Calculated properties

β-U3O8 by r2SCAN+rVV10 => maximum atomic magnetic moment μ_max 0.88 μB, magnetic polarization J 0.00 T, ferromagnetic stabilization energy relative to the lowest competing magnetic order -7 meV per magnetic atom
VSiSe3 (space group R-3, #148) by r2SCAN+rVV10 => maximum atomic magnetic moment μ_max 1.81 μB, magnetic polarization J 0.00 T, ferromagnetic stabilization energy relative to the lowest competing magnetic order -20 meV per magnetic atom
YFe2O5 (space group Pbam) by r2SCAN+U => maximum atomic magnetic moment μ_max 3.72 μB, magnetic polarization J 0.00 T, ferromagnetic stabilization energy relative to the lowest competing magnetic order -77 meV per magnetic atom
Bi3Ta12NbO36 (space group P1, #1) by r2SCAN (remark: the magnetic order is undecided) => maximum atomic magnetic moment μ_max 1.06 μB, magnetic polarization J 0.04 T, ferromagnetic stabilization energy relative to the lowest competing magnetic order 0.0 meV per magnetic atom
VSb3S6 (space group P21/m, #11) by r2SCAN+rVV10 => maximum atomic magnetic moment μ_max 1.71 μB, magnetic polarization J 0.00 T, ferromagnetic stabilization energy relative to the lowest competing magnetic order -1 meV per magnetic atom
CsCu3Co4Mn2O12 (space group C2/m, #12) by r2SCAN+U (remark: the magnetic order is undecided) => maximum atomic magnetic moment μ_max 2.66 μB, magnetic polarization J 0.26 T, ferromagnetic stabilization energy relative to the lowest competing magnetic order 0.0 meV per magnetic atom
SrLaNiRuO6 (space group Pc, #7) by r2SCAN+rVV10 => maximum atomic magnetic moment μ_max 1.61 μB, magnetic polarization J 0.00 T, ferromagnetic stabilization energy relative to the lowest competing magnetic order -22 meV per magnetic atom
Bi2Cu2O5 (space group Pcc2, #27) by r2SCAN+rVV10 => maximum atomic magnetic moment μ_max 0.57 μB, magnetic polarization J 0.00 T, ferromagnetic stabilization energy relative to the lowest competing magnetic order -72 meV per magnetic atom